First-principles data

DFT-r2SCAN run on Ga1 In3 Sr1 (I4mm) finished: unscreened Drude plasma frequency ħω_p = 4.30 eV, lowest bare plasma energy over all polarisations = 2.82 eV, lowest bulk plasmon energy = 11.32 eV, plasmonic quality factor −ε_1/ε_2 at 633 nm = 0.02, solar absorptance of an opaque sample = 36 %, visible transmittance T_vis at a film thickness of 10 nm = 14 %
DFT-r2SCAN run on Ge2 Mo1 Nb1 (Imm2) finished: cell volume per atom = 17.0 A^3/atom
DFT-r2SCAN run on Pd2 Zn1 Zr1 (Pmmn) finished: resistivity–mean free path product along the worst axis = 16.7 ×10⁻¹⁶ Ω m²
DFT-r2SCAN run on VIrGe (F-43m), at 600 K finished: ω at 50% κ_ph accumulation (100 nm grains) = 92 1/cm, ω at 90% κ_ph accumulation (100 nm grains) = 195 1/cm
r2SCAN+rVV10 run on Ag1 Al2 Au1 Te4 (I-42m) finished: occupied Te 5s band centre relative to the VBM = -11.85 eV, Te 5p orbital occupancy per atom = 4.5, occupied Te 5p band centre relative to the VBM = -3.27 eV
DFT-r2SCAN run on HfNbTi2N2 (Pm) finished: mass per unit volume = 8.203 g/cm3, nearest-neighbor distance averaged over all atoms = 2.118 Å, a = 4.956 Å, lattice parameter b = 3.082 Å, unit cell dimension c = 5.237 Å, interaxial angle β in the conventional cell = 90.95 °
HSE06 with spin-orbit coupling run on Na2Ti3O7 (P21/m), on the r2SCAN structure finished: computed smallest direct gap = 4.85 eV [measured: optical gap 3.7 eV (pristine, undoped, UV-vis diffuse reflectance)]
DFT-r2SCAN run on As1 Ni8 Sn4 Te7 (P63mc) finished: computed energy gap = 0.00 eV
DFT-HSE06 run on sulfur (R-3) finished: computed smallest direct gap = 3.10 eV
DFT-r2SCAN run on O8 P2 Pb1 Sn1 (P21/c) finished: cell volume per atom = 13.3 A^3/atom
r2SCAN+U run on B1 Mo1 O3 (C2/c) finished: ΔH_f = -2.26 eV/atom
DFT-HSE06 run on Cr1 Mo6 Ta1 (C2/m), C2/m site ordering (remark: doubtful: it includes the strain energy of another functional's geometry) finished: ΔH_f = 0.11 eV/atom